Calculated properties

SrPdAs (P63/mmc) by GGA-PBEsol => minimum optical phonon frequency ω_min at the Γ point (imaginary modes negative) 62.64 cm-1
Ta3W2Mo intermetallic (#10) by HSE => minimum optical phonon frequency ω_min at the Γ point (imaginary modes negative) 104.5 cm-1